First-principles data

C12H28N6NiO6 [P-1] by r2SCAN+rVV10 -> unit-cell volume 408.6 Å³, number of atoms in the cell 53
Au2InSb [#166] by PBEsol -> unit-cell volume (hexagonal axes, 12 atoms) 266.8 Å³
Zn4PdHf [#191] by r2SCAN -> unit-cell volume 91.02 Å³, number of formula units Z 1
LiRbSi2O5 [#4] by r2SCAN -> unit-cell volume 243.7 Å³, number of atoms in the cell 18